DFT results

- SrSc4Si5O17 in No. 11: r2SCAN shifted to the HSE06 gap direct absorption onset at α = 1 μm⁻¹ 6.70 eV, computed absorption onset relative to the band gap 0.22 eV, direct absorption onset at α = 10 μm⁻¹ 7.11 eV, optical absorption coefficient for vertical transitions at a wavelength of 589 nm 0.00 per μm, ideal solar cell efficiency for a 0.5 μm thick absorber with direct absorption only 0.0 %
- K2TlUCl8 in P2/m: r2SCAN+U shifted to the HSE06 gap computed absorption onset relative to the band gap 0.11 eV, direct absorption onset at α = 10 μm⁻¹ 2.41 eV, optical absorption coefficient for vertical transitions at a wavelength of 589 nm 2.8 per μm, ideal solar cell efficiency for a 0.5 μm thick absorber with direct absorption only 24.2 %
- SrCaPd in P21/c: r2SCAN elastic stiffness C44 15.3 GPa, elastic stiffness C55 17.2 GPa, elastic stiffness C66 15.3 GPa, elastic stiffness C15 -2.6 GPa, elastic stiffness C25 -3.3 GPa, elastic stiffness C35 0.2 GPa
- TaW4Cr4 in I4/mmm, at 6 GPa: HSE06 electronic DOS in a window of about ±0.2 eV centered on the Fermi energy 0.378 states/eV per atom
- MnCoPt6 in No. 12: r2SCAN Co quadrupolar coupling constant CQ (absolute value) 57.9 MHz, max. NQR freq. (Co) 12.4 MHz
- SbO2F in Cc, Mo on Sb's site: r2SCAN with HSE06 band edges (remark: further charges may be stable) 0–0 transition energy for hole capture starting from charge state 0 2.73 eV, Franck–Condon relaxation energy on hole trapping by the 0 charge state 0.98 eV, average vibrational quantum for hole capture by a center of charge 0 86 meV, lower limit of the Huang-Rhys parameter for hole capture at q = 0 11.4, classical barrier for nonradiative hole capture in charge state 0 0.78 eV, emission peak energy for radiative hole capture in charge state 0 1.75 eV
- Cs2RbCr2Br7 in No. 139: r2SCAN+U+rVV10 N_3d(EF) of Cr in states/(eV·Cr atom) 0.74, N_4p(EF) of Br in states/(eV·Br atom) 0.073
- Sc2Se2Te in No. 160: r2SCAN (remark: doubtful: it includes the strain energy of another functional's geometry) formation energy per atom -1.73 eV atom⁻¹